DFT results

formula	symmetry	functional	mean electron mass [electron masses]
orthorhombic Li2NpO4	Pnma	r2SCAN meta-GGA	3.20
hexagonal Bi(CO3)F	P-62m	r2SCAN meta-GGA	0.98